Computed values

Crystal & Symmetry & Method & Result \\
\hline
pyrite TiO$_{2}$ & - & vdW-DF3-opt2 & volume of the conventional unit cell (Z = 4) 115.0 Å³; volume per atom 9.584 Å³ \\
AlBeMnO4 & P212121 & r2SCAN+U & volume of the conventional unit cell 247.8 Å³; number of formula units Z 4; volume per atom 8.850 Å³ \\
KPO3 & Pnma & PBE & volume of the conventional unit cell (Z = 4) 343.2 Å³; volume per atom 17.16 Å³ \\
Au$_{2}$Ta & P6$_{3}$/mmc, #194 & PBEsol & volume of the conventional unit cell (Z = 2) 103.5 Å³ \\
Ti$_{2}$ZrN$_{4}$ & Pnma, #62 & r2SCAN & volume of the conventional unit cell 289.2 Å³; number of formula units Z 4 \\
ZnLa & Pm-3m, #221 & PBEsol & volume of the conventional unit cell 50.19 Å³; number of formula units Z 1 \\
WNb$_{3}$SeTe$_{7}$ & R3m, #160 & r2SCAN+rVV10 & volume of the conventional unit cell (hexagonal axes, Z = 3) 940.3 Å³ \\
GaInAg$_{2}$Sr & Imm2, #44 & PBEsol & volume of the conventional unit cell 227.9 Å³; number of formula units Z 2 \\
Rh2NbAl & Fm-3m & r2SCAN & volume of the conventional unit cell (Z = 4) 239.0 Å³ \\
HfAl$_{2}$SrO$_{6}$ & P4/mmm, #123 & revPBE & volume of the conventional unit cell 105.0 Å³; number of formula units Z 1 \\
RhSb3Se8 & R-3m & rev-vdW-DF2 & volume of the conventional unit cell (hexagonal axes) 900.9 Å³; number of atoms in the cell 36 \\
Pb$_{3}$Ge$_{8}$C & Pm, #6 & PBE+D3 & volume of the conventional unit cell (12 atoms) 306.4 Å³ \\